Formula & Symmetry & Functional & Result \\
\hline
tetragonal Zr2CoRh & P4/mmm, no. 123 & MACE-MPA-0 (machine-learned potential) & unit cell volume 68.63 Å³; number of atoms in the cell 4 \\
cubic YAlF6 & Fm-3m, no. 225 & r2SCAN meta-GGA & unit cell volume 502.4 Å³; number of formula units Z 4; volume per atom 15.70 Å³ \\
trigonal Si6Sn5Ge & P31m, no. 157 & r2SCAN meta-GGA & unit cell volume 313.1 Å³; number of formula units Z 1 \\
tetragonal Cs2NbCl4I2 & I4/mmm, no. 139 & PET-OMat-S (machine-learned potential) & unit cell volume 695.4 Å³; number of formula units Z 2 \\
orthorhombic EuCoO3 & Imma, no. 74 & r2SCAN meta-GGA & unit cell volume 210.4 Å³; number of atoms in the cell 20 \\
monoclinic Zn3Ta2O8 & C2/c, no. 15 & r2SCAN meta-GGA & unit cell volume (Z = 4) 636.5 Å³; volume per atom 12.24 Å³ \\
rhombohedral NaLiNb2O6 & R3, no. 146 & GGA-PBEsol & unit cell volume (hexagonal axes, 30 atoms) 340.2 Å³; volume per atom 11.34 Å³ \\
tetragonal Ca2SSe & P4/mmm, no. 123 & r2SCAN meta-GGA & unit cell volume 98.99 Å³; number of formula units Z 1 \\